First-principles data

At the r2SCAN + spin-orbit coupling level, Be17Nb2 in R-3m (remark: The undoped crystal's own electrons and holes change the coefficient by 10 μV/K or more up to 10²¹ per cm³ at 300 K, up to 10²¹ at 600 K and up to 10²¹ at 900 K, and the second set's often at heavier doping and lower temperature too. Those values hang on the overlap, and on giving electrons and holes the same relaxation time) shows a undoped carriers of each sign (300 K) of 3.5e+21 per cm³, a undoped carriers of each sign (600 K) of 3.5e+21 per cm³ and a undoped carriers of each sign (900 K) of 3.5e+21 per cm³. According to DFT (r2SCAN), Hf15BaO31 in P1 has a nearest neighbours (Hf–O) of 1.95 Å and a nearest neighbours (Ba–O) of 2.38 Å. According to r2SCAN+rVV10, the (010) surface of UAgRbS3 in Cmcm (Rb-terminated, with 2 S beneath, from the bulk band edges) has a surface ionization energy of 2.51 eV. According to r2SCAN+rVV10, NbSiSe in P4/nmm has an elastic constant (C11) of 242 GPa, an elastic constant (C12) of 58.1 GPa, an elastic constant (C13) of 27.1 GPa, an elastic constant (C33) of 53.9 GPa, an elastic constant (C44) of 15.8 GPa and an elastic constant (C66) of 114 GPa. At the r2SCAN+rVV10 level, Al3GaSb4 in P-43m (calculated at 300 K) shows a cubic forces at classical thermal displacements percent of harmonic of 17, a four phonon percent of heat carrying phonons scattering of 17 and a tunnelling percent of conductivity of 0.00. According to DFT (r2SCAN), He(i) in Ru2Y in P6_3/mmc (remark: in a cell of 12 atoms) has a binding energy of one added He atom of -2.80 eV and a volume that one added He atom takes up of 6.4 Å³. According to B3PW91, NaGaO2 in R3m has a theoretical smallest direct gap of 5.264 eV. At the DFT (r2SCAN) level, the (10-11) surface of LiSbS2 in R-3 (ending in Sb over S) shows a surface energy of 0.19 J/m².